Computed values

Compound	Space group	Case	Functional	Result
InGa₁₄Sn	#38	119Sn Mössbauer spectroscopy	r2SCAN	Sn Mössbauer isomer shift with respect to CaSnO₃ or SnO₂ 2.49 mm/s; quadrupolar splitting for Sn 0.38 mm/s; EFG Vzz (Sn) -4.46 ×10²¹ V/m²; (Vxx − Vyy)/Vzz at the Sn site 0.50
Ni₁₅Al₄Sn	#123	119Sn Mössbauer spectroscopy	r2SCAN	Sn Mössbauer isomer shift with respect to CaSnO₃ or SnO₂ 1.43 mm/s; quadrupolar splitting for Sn -0.23 mm/s; EFG Vzz (Sn) 2.74 ×10²¹ V/m²; (Vxx − Vyy)/Vzz at the Sn site 0.00
Tl2MnSnSe4	I-42m	119Sn Mössbauer spectrum	r2SCAN+rVV10	Sn Mössbauer isomer shift with respect to CaSnO₃ or SnO₂ 1.60 mm/s; quadrupolar splitting for Sn 0.22 mm/s; EFG Vzz (Sn) -2.69 ×10²¹ V/m²; (Vxx − Vyy)/Vzz at the Sn site 0.01
La₄CoSnBi	#63	119Sn Mössbauer spectroscopy	r2SCAN	Sn Mössbauer isomer shift with respect to CaSnO₃ or SnO₂ 1.86 mm/s; quadrupolar splitting for Sn 0.29 mm/s; EFG Vzz (Sn) -3.50 ×10²¹ V/m²; (Vxx − Vyy)/Vzz at the Sn site 0.07
CsNa₂Sn₂Cl₇	#44	119Sn Mössbauer spectroscopy	r2SCAN+rVV10	Sn Mössbauer isomer shift with respect to CaSnO₃ or SnO₂ 4.08 mm/s; quadrupolar splitting for Sn 0.48 mm/s; EFG Vzz (Sn) -5.83 ×10²¹ V/m²; (Vxx − Vyy)/Vzz at the Sn site 0.01
K₄Mg₂SnGe	#38	119Sn Mössbauer spectroscopy	r2SCAN	Sn Mössbauer isomer shift with respect to CaSnO₃ or SnO₂ 2.06 mm/s; quadrupolar splitting for Sn -0.29 mm/s; EFG Vzz (Sn) 3.44 ×10²¹ V/m²; (Vxx − Vyy)/Vzz at the Sn site 0.24
CrSnSeF₂	#123	119Sn Mössbauer spectroscopy	r2SCAN	Sn Mössbauer isomer shift with respect to CaSnO₃ or SnO₂ 3.81 mm/s; quadrupolar splitting for Sn -1.80 mm/s; EFG Vzz (Sn) 21.7 ×10²¹ V/m²; (Vxx − Vyy)/Vzz at the Sn site 0.00
ZrSnSi₂O₇	#5	119Sn Mössbauer spectroscopy	r2SCAN	Sn Mössbauer isomer shift with respect to CaSnO₃ or SnO₂ 4.23 mm/s; quadrupolar splitting for Sn -1.30 mm/s; EFG Vzz (Sn) 14.8 ×10²¹ V/m²; (Vxx − Vyy)/Vzz at the Sn site 0.62
La₂Pd₂Sn	#127	119Sn Mössbauer spectroscopy	r2SCAN	Sn Mössbauer isomer shift with respect to CaSnO₃ or SnO₂ 1.98 mm/s; quadrupolar splitting for Sn -0.58 mm/s; EFG Vzz (Sn) 7.02 ×10²¹ V/m²; (Vxx − Vyy)/Vzz at the Sn site 0.00
MgNi₄Sn	#216	119Sn Mössbauer spectroscopy	r2SCAN	Sn Mössbauer isomer shift with respect to CaSnO₃ or SnO₂ 1.57 mm/s; quadrupolar splitting for Sn 0.00 mm/s
CaSn(PO₄)₂	#147	119Sn Mössbauer spectroscopy	r2SCAN	Sn Mössbauer isomer shift with respect to CaSnO₃ or SnO₂ -0.18 mm/s; quadrupolar splitting for Sn 0.43 mm/s; EFG Vzz (Sn) -5.18 ×10²¹ V/m²; (Vxx − Vyy)/Vzz at the Sn site 0.00
BaSrNi₄Sn₂	#187	119Sn Mössbauer spectroscopy	r2SCAN	Sn Mössbauer isomer shift with respect to CaSnO₃ or SnO₂ 1.55 mm/s; quadrupolar splitting for Sn -1.69 mm/s; EFG Vzz (Sn) 20.4 ×10²¹ V/m²; (Vxx − Vyy)/Vzz at the Sn site 0.00
ZrNbSnC	#164	119Sn Mössbauer spectroscopy	r2SCAN	Sn Mössbauer isomer shift with respect to CaSnO₃ or SnO₂ 2.00 mm/s; quadrupolar splitting for Sn 2.32 mm/s; EFG Vzz (Sn) -28.0 ×10²¹ V/m²; (Vxx − Vyy)/Vzz at the Sn site 0.00
Mg₈Zn₂Sn	#12	119Sn Mössbauer spectroscopy	r2SCAN	Sn Mössbauer isomer shift with respect to CaSnO₃ or SnO₂ 2.08 mm/s; quadrupolar splitting for Sn -0.34 mm/s; EFG Vzz (Sn) 4.05 ×10²¹ V/m²; (Vxx − Vyy)/Vzz at the Sn site 0.04
KSnF₅	#15	119Sn Mössbauer spectroscopy	r2SCAN	Sn Mössbauer isomer shift with respect to CaSnO₃ or SnO₂ -0.22 mm/s; quadrupolar splitting for Sn -1.79 mm/s; EFG Vzz (Sn) 21.4 ×10²¹ V/m²; (Vxx − Vyy)/Vzz at the Sn site 0.24
AgScSnSeS₂	#63	119Sn Mössbauer spectroscopy	r2SCAN	Sn Mössbauer isomer shift with respect to CaSnO₃ or SnO₂ 3.13 mm/s; quadrupolar splitting for Sn -1.40 mm/s; EFG Vzz (Sn) 14.9 ×10²¹ V/m²; (Vxx − Vyy)/Vzz at the Sn site 0.93